Calculated properties

We ran MS-B86bl on AuCu4 (space group I4/mmm) and found that its conventional cell volume (10 atoms) is 126.3 Å³ and its volume per atom is 12.63 Å³.
When D024 ZrPd3 (space group P63/mmc) is calculated with r²SCAN0, the unit cell volume (16 atoms) is 251.8 Å³.
We ran DFT-r2SCAN on Li2MgZnF6 (space group R3) and found that its unit cell volume (hexagonal axes, 30 atoms) is 301.2 Å³.
When Li3Nb7Pd2 (space group P4/mmm) is calculated with DFT-r2SCAN, the cell volume V (12 atoms) is 205.6 Å³ and the volume per atom is 17.13 Å³.
When Y4AsP3 (space group C2/m) is calculated with DFT-r2SCAN, the unit-cell volume is 374.1 Å³ and the number of atoms in the cell is 16.
When AgIn(BF4)2 (space group P-3) is calculated with DFT-r2SCAN, the conventional cell volume (Z = 1) is 179.8 Å³ and the volume per atom is 14.98 Å³.
When LiCuZnHfS4 (space group P222) is calculated with vdW-DF3-opt2, the unit cell volume (Z = 1) is 162.1 Å³.
We ran SOGGA on CsSnH2Br (space group Cm) and found that its conventional cell volume is 275.9 Å³ and its number of atoms in the cell is 10.